With r2SCAN, we obtain for ZnAl3 in Cmmm a wavelength (dip in reflectance) of 700 nm and a reflectance (dip in reflectance) of 80 %. With r2SCAN, we obtain for CaIn2O4 (calcium indium oxide) in Pnma an electron mass (along b) of 0.27 m_e, an electron mass (along a) of 0.28 m_e and an electron mass (along c) of 0.31 m_e. Calculations on Y3Au4Al2 in Amm2 with r2SCAN yield an interband ε2 (0.5 eV) of 70, an interband ε2 (0.75 eV) of 40, an interband ε2 (1 eV) of 24, an interband ε2 (1.25 eV) of 22, an interband ε2 (1.5 eV) of 21 and an interband ε2 (2 eV) of 17. Calculations on the (10-10) surface of ScPd2Ga in P63/mmc (11.1 Å film) with HSE12s (remark: doubtful: it includes the strain energy of another functional's geometry) yield a surface energy of 1.67 J/m2. Calculations on TbWO4Br in P-1 with r²SCAN shifted to the HSE06 gap yield a refractive index at 589 nm (at 11° from b) of 1.93, a refractive index at 589 nm (at 15° from a) of 2.01 and a refractive index at 589 nm (perpendicular to the ab plane) of 2.05. With r2SCAN, we obtain for Rb2Mg3HgF12 in R-3m a volume of 15.6 Å³/atom. Calculations on FeNiSb4 in P2/m with r2SCAN yield a states at the Fermi level of 0.24 per eV per atom. With SevenNet-l3i5 (machine-learned potential), we obtain for ThSi2-type YSi2 in I41/amd (-0.5% biaxial strain in the (110) plane) an energy relative to the unstrained cell of 0.375 meV/atom and a mean in-plane stress, positive in tension of -0.623 GPa. Calculations on electrons in As2Se3 in R-3m with r²SCAN with spin–orbit coupling (remark: The undoped crystal's own electrons and holes change the coefficient by 10 μV/K or more up to 10¹⁸ per cm³ at 600 K and up to 10¹⁹ at 900 K, and the second set's often at heavier doping and lower temperature too. Those values hang on the gap, and on giving electrons and holes the same relaxation time. r2SCAN usually makes a gap too narrow. HSE06 gives these bands a gap of 0.74 eV) yield a Seebeck coefficient at 600 K (doping 1e+18 per cm³) of -436 μV/K, a Seebeck coefficient at 600 K (doping 1e+19 per cm³) of -323 μV/K, a Seebeck coefficient at 600 K (doping 1e+20 per cm³) of -167 μV/K and a Seebeck coefficient at 600 K (doping 1e+21 per cm³) of -89 μV/K. With r2SCAN, we obtain for Ba2Cu2In in C2/c a plasma frequency of 2.56 eV, a rms Fermi velocity of 3.24 ×10⁵ m/s, a resistivity times mean free path of 26.3 ×10⁻¹⁶ Ω m², a lowest plasma frequency of 2.30 eV, a highest plasma frequency of 2.78 eV and a resistivity times mean free path along best axis of 22.5 ×10⁻¹⁶ Ω m². With r2SCAN, we obtain for Ca3Cu2Zn in P4/mmm an absorption of a small sphere in water (400 to 700 nm) of 37 μm²/μm³ and an absorption of a small sphere in water (700 to 1350 nm) of 7.4 μm²/μm³. Calculations on conduction-band electrons in Tl2Se3 (dithallium triselenide) in C2/c with HSE06 with spin–orbit coupling yield a highest power factor over relaxation time (300 K) of 12 ×10¹⁰ W/(m K² s), a highest power factor over relaxation time (600 K) of 37 ×10¹⁰ W/(m K² s) and a highest power factor over relaxation time (900 K) of 64 ×10¹⁰ W/(m K² s). With r²SCAN and HSE06, we obtain for Sr3Fe3N5 in P-1 an electronic permittivity of 7.12, an ionic permittivity of 11.1, a refractive index of 2.67, a birefringence of 0.195, a reflectance below the gap of 0.207 and an electronic polarisability of 26.1 Å³ per formula unit. With HSE06, we obtain for TiRhBi in F-43m an electronic permittivity of 18.1, a refractive index of 4.26, a birefringence of 0.000, a reflectance below the gap of 0.384 and an electronic polarisability of 12.3 Å³ per formula unit. With r2SCAN, we obtain for V4NiGeC2 in P-6m2 a bulk modulus of 214 GPa. Calculations on GaVO4 in I-4 with PET-MAD-S 1.6 (machine-learned potential) yield a bulk modulus of 10 GPa. With r2SCAN, we obtain for ScHf2Ir2PtSnBiTe in Imm2 a shear modulus of 64 GPa and a Young's modulus of 167 GPa. With r²SCAN+rVV10, we obtain for C7H8O2S in P-1 a hole mass (at 19° from [11−1]) of 2.3 m_e, a hole mass (at 12° from a) of 4.3 m_e and a hole mass (at 12° from [011]) of 29 m_e. Calculations on SrAg2PbS4 in I-42m (uniaxial strain ε = +1.5% along [100]) with HISS (remark: doubtful: the cells may differ in a second way, such as a distortion that only some of them made, so their differences needn't come from the stated change; without LO-TO splitting) yield a highest zone-center phonon of 306 cm-1. Calculations on La2CuSb4 in P-4m2 with r2SCAN yield a resistivity rise at 300 K of 0.34 % per K, a resistivity at 77 K of 5.8 μΩ cm, a resistivity of 8nm wire along best of three axes at 300 K of 35 μΩ cm, a current weighted mean free path at 300 K of 7.9 nm, a Drude lifetime at 300 K of 8.5 fs and an electronic thermal conductivity by Wiedemann Franz at 300 K of 27 W/(m K). Calculations on the (010) face of SrGa2Se4 (strontium selenogallate) in Cccm (terminated by a half layer of Sr over Se) with r²SCAN+rVV10 yield a tensile surface stress averaged over directions of -0.2 N/m. With PBEsol, we obtain for CsNaLi4AsP in Pmm2 a lowest optical phonon at the zone centre (negative if imaginary) of 58.54 cm⁻¹. With r2SCAN, we obtain for YNi4As2 in R-3m a width of hyperbolic range of 0.00 eV and a mean interband ε2 from 800 to 2500 nm of 35. Calculations on a La vacancy in La2ScAlO6 in P2_1/c with r²SCAN with HSE06 band edges (remark: further charges may be stable) yield an emission width at 300 K (electron capture at charge -2) of 0.70 eV.